According to r²SCAN, orthorhombic TlNa4Cl5 [Immm] has a cell volume of 494.1 Å³, a number of formula units Z of 2 and a volume per atom of 24.71 Å³.

At the PET-MAD-S 1.6 (machine-learned potential) level, alpha-MoSi2 shows a cell volume (Z = 2) of 79.72 Å³.

At the PBEsol level, zincblende SnGe shows a cell volume of 228.6 Å³, a number of formula units Z of 4 and a volume per atom of 28.57 Å³.

At the r²SCAN level, monoclinic ZrAg2In [P2/m] (remark: doubtful) shows a cell volume of 80.97 Å³ and a number of formula units Z of 1.

According to r²SCAN, CdI2-type PtO2 has a cell volume (Z = 1) of 36.03 Å³ and a volume per atom of 12.01 Å³.

According to r²SCAN, Ca2Pd3GaGe4 [P-4m2] has a cell volume of 188.9 Å³, a number of atoms in the cell of 10 and a volume per atom of 18.89 Å³.

According to r2SCAN+U+rVV10, monoclinic LiMnRuBr6 [P2/m] has a cell volume of 456.7 Å³ and a number of atoms in the cell of 18.

According to PET-OMAD-S (machine-learned potential), triclinic Y2W2Se9 [P-1] has a cell volume of 633.5 Å³ and a number of atoms in the cell of 26.

According to r²SCAN, monoclinic PtReF6 [C2/m] has a cell volume (Z = 2) of 230.7 Å³.

According to PET-OMAD-S (machine-learned potential), tetragonal Cd2SSe [P-4m2] has a cell volume of 105.5 Å³ and a number of formula units Z of 1.

According to PBEsol, monoclinic Y2CoS [P21/m] has a cell volume (Z = 2) of 162.0 Å³.

According to r2SCAN+rVV10, orthorhombic CuNi3 [Fmmm] has a cell volume of 169.5 Å³ and a number of formula units Z of 4.

According to HSE06, orthorhombic LaRhIn2 [Cmcm] has a cell volume of 369.9 Å³, a number of atoms in the cell of 16 and a volume per atom of 23.12 Å³.

According to r²SCAN, NaMn2GaO4 [I-42m] has a cell volume (16 atoms) of 207.5 Å³.

At the PBE level, Y2Ni3P5 [Ibam] shows a cell volume of 602.8 Å³ and a number of atoms in the cell of 40.

At the r²SCAN level, orthorhombic La2Au2Ge3 [Cmcm] shows a cell volume (28 atoms) of 627.2 Å³.

At the r2SCAN+D3 level, AlB2-type HoB2 shows a cell volume of 35.22 Å³ and a number of formula units Z of 1.

According to PET-OMAD-S (machine-learned potential), Cs2RbI3 [P-3m1] has a cell volume of 265.3 Å³, a number of atoms in the cell of 6 and a volume per atom of 44.22 Å³.

According to PBEsol, LaCu2 [P6/mmm] has a cell volume (Z = 1) of 59.68 Å³.

According to r²SCAN, monoclinic La12NiBi6Se5 [C2/m] has a cell volume of 1561 Å³ and a number of atoms in the cell of 48.

According to PBEsol, orthorhombic Mg2Au3Zn3 [Amm2] has a cell volume of 262.8 Å³ and a number of formula units Z of 2.

At the r²SCAN level, SrPa2O6 [P63/mmc] shows a cell volume (Z = 2) of 256.7 Å³ and a volume per atom of 14.26 Å³.

According to r2SCAN+rVV10, rhombohedral RbNa2AcI6 [R3] has a cell volume (hexagonal axes) of 1318 Å³ and a number of formula units Z of 3.

At the vdW-DF3-opt1 level, Pd2TeSeO6 [Cm] shows a cell volume of 279.0 Å³ and a number of atoms in the cell of 20.

According to LDA, trigonal Co2Si2Ge [P-3m1] has a cell volume of 60.40 Å³ and a number of formula units Z of 1.

According to rSCAN, YGaO3 [P63/mmc] has a cell volume (Z = 2) of 124.0 Å³.

According to vdW-DF3-opt2, rocksalt CaTe has a cell volume of 252.6 Å³, a number of formula units Z of 4 and a volume per atom of 31.58 Å³.

According to HSE06, Cd3ZnSe4 [R3m] has a cell volume (hexagonal axes) of 660.0 Å³ and a number of atoms in the cell of 24.

According to r2SCAN+D4, triclinic C14H12N2O4 [P-1] has a cell volume (Z = 1) of 296.2 Å³ and a volume per atom of 9.256 Å³.

At the r²SCAN level, orthorhombic Nb3Cu [Cmmm] shows a cell volume of 131.8 Å³ and a number of formula units Z of 2.

At the r²SCAN level, tetragonal Cd2GeSiAs4 [I-4] shows a cell volume of 393.6 Å³ and a number of atoms in the cell of 16.

At the r²SCAN level, trigonal AgVWO6 [P-31c] shows a cell volume of 218.0 Å³ and a number of atoms in the cell of 18.